When ordered Sr$_{0.5}$Ca$_{0.5}$BiF$_5$ in C2 is calculated with PET-MAD-S 1.6+D3(BJ) (machine-learned potential), the E$_f$ is -3.33 eV per atom.

We ran OFR2 on Y2Pt3Cu in R-3m (remark: doubtful: it includes the strain energy of another functional's geometry) and found that its E$_f$ is -0.99 eV per atom.

When Tl$_3$Br$_5$Cl in C2/m is calculated with r2SCAN+rVV10, the E$_f$ is -0.72 eV per atom.

We ran RPA@r2SCAN on PbHgNaSb in F$\bar{4}$3m and found that its E$_f$ is -0.21 eV per atom.

When AlCrMn$_2$ in P4/mmm is calculated with r2SCAN, the E$_f$ is -0.13 eV per atom.

When VMo7 in P4/mmm is calculated with r2SCAN, the E$_f$ is -0.06 eV per atom.

We ran HSE06 on BiInZr$_6$ in Pm$\bar{3}$ (remark: doubtful: it includes the strain energy of another functional's geometry) and found that its E$_f$ is -0.26 eV per atom.

We ran r2SCAN on Zr6RhAu in Pm-3 and found that its E$_f$ is -0.34 eV per atom.

We ran r2SCAN+U on CoCaTeO$_6$ in Cc and found that its E$_f$ is -1.71 eV per atom.

When Ni$_4$Pr$_3$Si$_4$ in Immm is calculated with r2SCAN, the E$_f$ is -0.76 eV per atom.

We ran PBEsol on BiIn$_3$O$_7$ in Cmcm and found that its E$_f$ is -1.34 eV per atom.

When AlZnLa$_3$SeS$_6$ in P6$_3$ is calculated with r2SCAN+rVV10, the E$_f$ is -1.99 eV per atom.

When antiperovskite Ca3SnO in Pm-3m is calculated with WC, the E$_f$ is -1.84 eV per atom.

When CsIn2SbAs in Pmmn is calculated with r2SCAN+rVV10, the E$_f$ is -0.42 eV per atom.

When YCsS$_2$ in P6$_3$/mmc is calculated with r2SCAN, the E$_f$ is -2.18 eV per atom.

We ran r2SCAN+rVV10 on Bi$_2$CdHf$_6$ in P$\bar{6}$2m and found that its E$_f$ is -0.11 eV per atom.

When ZnRb$_3$F$_6$ in P$\bar{1}$ is calculated with PET-MAD-S 1.6 (machine-learned potential), the E$_f$ is -2.63 eV per atom.

We ran r2SCAN on ZnAgSr$_2$ in P4/mmm and found that its E$_f$ is -0.19 eV per atom.

We ran PBEsol on Mg2SnTe3 in P-3m1 and found that its E$_f$ is -0.63 eV per atom.

We ran r2SCAN on ordered Rb$_{0.25}$K$_{0.75}$H in Pm$\bar{3}$m and found that its E$_f$ is -0.28 eV per atom.

When C$_{28}$H$_{20}$Cl$_8$N$_4$O$_{10}$ in P$\bar{1}$ is calculated with r2SCAN+rVV10, the E$_f$ is -0.15 eV per atom.

When Y$_5$SiS$_4$ in I4/m is calculated with PET-OMAD-S (machine-learned potential), the E$_f$ is -1.93 eV per atom.

We ran r2SCAN on Rh$_2$BaSiS$_6$ in P$\bar{1}$ and found that its E$_f$ is -1.07 eV per atom.

When ZrVI6 in P-31m is calculated with LDA (remark: not the ground state; doubtful: it includes the strain energy of another functional's geometry), the E$_f$ is -1.10 eV per atom.